First-principles data

Q: What does SevenNet-0+D3(BJ) (machine-learned potential) give for LiBa2AgP2 [#187]?
A: The conventional cell volume (Z = 1) is 151.2 Å³.

Task: estimate the HSE06 result for 2H-LiTaSe2 [#194].
Answer: unit cell volume (8 atoms) 142.2 Å³

Q: What does PBEsol give for RbLi2F3 [#139]?
A: The cell volume is 145.5 Å³ and the number of atoms in the cell is 12.

Q: What does vdW-DF-cx give for TaHf2NbSi4 [#47]?
A: The unit cell volume (8 atoms) is 131.7 Å³.

Q: What does HSE06 give for Mo2GaC [#166]?
A: The cell volume V (hexagonal axes, 12 atoms) is 160.0 Å³.

Q: What does r²SCAN+rVV10 give for ThS2 [#164]?
A: The unit cell volume is 89.43 Å³ and the number of formula units Z is 1.

Task: estimate the r²SCAN+rVV10 result for MoRhP [#62].
Answer: volume of the conventional unit cell (12 atoms) 161.4 Å³

Q: What does BEEF-vdW give for SrAgZn2Si2 [P-3m1]?
A: The unit cell volume (Z = 1) is 120.4 Å³.

Task: estimate the r2SCAN result for Ba2TaSnO6 [#123].
Answer: cell volume (10 atoms) 145.2 Å³ and volume per atom 14.52 Å³

Q: What does HSE12s give for CoPt2Cu [P4/mmm]?
A: The unit cell volume (Z = 1) is 56.18 Å³.

Task: estimate the HSE06 result for Ca4MgTe4S [#71].
Answer: cell volume V 589.2 Å³, number of atoms in the cell 20 and volume per atom 29.46 Å³

Q: What does HSE06 give for ZnInAlSeS3 [#1]?
A: The cell volume V is 166.6 Å³ and the number of atoms in the cell is 7.